BiAlNi<sub>2</sub>Zr<sub>2</sub> (No. 122); r2SCAN meta-GGA; bulk over shear modulus: 1.65; longitudinal sound speed: 5.32 km/s; transverse sound speed: 3.08 km/s; mean sound speed: 3.42 km/s; Debye temperature: 383 K; minimum lattice thermal conductivity: 0.90 W/(m K)
ZrMnFeSi2 (I-4m2); r2SCAN meta-GGA (remark: metallic, and in good metals electrons carry most of the heat); bulk over shear modulus: 1.70; longitudinal sound speed: 6.38 km/s; transverse sound speed: 3.66 km/s; mean sound speed: 4.07 km/s; Debye temperature: 498 K; minimum lattice thermal conductivity: 1.3 W/(m K)
intermetallic Ni$_6$IrCu (P4/mmm, tetragonal); r2SCAN meta-GGA (remark: metallic, and in good metals electrons carry most of the heat); bulk over shear modulus: 2.16; longitudinal sound speed: 5.63 km/s; transverse sound speed: 3.01 km/s; mean sound speed: 3.36 km/s; Debye temperature: 447 K; minimum lattice thermal conductivity: 1.3 W/(m K)
Sr$_2$AuAl$_6$Si$_4$ (strontium gold aluminum silicide) (R-3m, rhombohedral); r2SCAN meta-GGA (remark: metallic, and in good metals electrons carry most of the heat); bulk over shear modulus: 1.60; longitudinal sound speed: 5.83 km/s; transverse sound speed: 3.40 km/s; mean sound speed: 3.77 km/s; Debye temperature: 403 K; minimum lattice thermal conductivity: 0.91 W/(m K)